DFT results

* TiAgAl5 (space group P4/mmm): optB86b-vdW conventional cell volume 119.5 Å³, number of formula units Z 1
* CsInThBr6 (space group P-31c): r2SCAN+rVV10 conventional cell volume (18 atoms) 734.4 Å³
* LiBeP (space group P63mc): PBEsol conventional cell volume (Z = 2) 70.50 Å³
* TaNb5Mo4Rh2 (space group I4/mmm): PET-MAD-S 1.6 (machine-learned potential) conventional cell volume 396.0 Å³, number of formula units Z 2
* chalcopyrite MgSiN2 (space group I-42d): PBEsol conventional cell volume 170.0 Å³, number of formula units Z 4
* Mg5ZnO6 (space group P-3m1): rigid-ion Morse (force field) conventional cell volume (12 atoms) 113.4 Å³, volume per atom 9.447 Å³
* Ca2AgFeO3Se (space group P4/nmm): r²SCAN conventional cell volume 240.8 Å³, number of formula units Z 2, volume per atom 15.05 Å³
* TlAu3S2 (space group C2/m): PET-OMAD-S (machine-learned potential) conventional cell volume 583.1 Å³, number of atoms in the cell 24
* B2 CsBr: r²SCAN conventional cell volume (Z = 1) 80.92 Å³, volume per atom 40.46 Å³
* MoMn4B2P (space group I4/mcm): r²SCAN conventional cell volume 347.5 Å³, number of formula units Z 4
* TaNb2N3 (space group P-6m2): PET-OMat-S (machine-learned potential) conventional cell volume 66.31 Å³, number of formula units Z 1
* Ru2NbN3 (space group P-3m1): SevenNet-0 (machine-learned potential) (remark: doubtful: it relaxed to a cell whose proportions differ from the given one's by over 8%) conventional cell volume (6 atoms) 68.00 Å³